Computed values

When a tetragonal NbAs(001)/rhombohedral ZnSnO3(11-20) Schottky contact is calculated with r²SCAN+rVV10 with HSE06 band edges (remark: this method failed a lab check: a barrier's change between two metals on one substrate), the p-type Schottky barrier is 3.36 eV.

When Al3W in contact with a-ZrO2 is calculated with r²SCAN with HSE06 band edges (remark: a learned potential made the glass; doubtful), the p-type Schottky barrier is 4.24 eV.